Simulation summary

[r2SCAN+U+rVV10] F8MoSn2 (P-1): mean phonon frequency (Sn) = 113 cm-1, mean phonon frequency (Mo) = 255 cm-1, mean phonon frequency (F) = 270 cm-1
[r²SCAN] Cr3Ir4Rh (I4/mmm): mean Bader basin volume (Cr) = 9.4 Å³, mean Bader basin volume (Rh) = 13.9 Å³, mean Bader basin volume (Ir) = 16.8 Å³